{"formula": "Ba2FeUO6 (barium iron uranium oxide)", "sg": "Fm-3m, cubic", "case": "interstitial boron", "xc": "r2SCAN+U", "binding energy of an extra boron atom to the host lattice [eV]": 0.41, "effective volume of one added boron atom [Å^3]": 27.9, "net spin moment change of the simulation cell after inserting one boron atom [μB]": -3}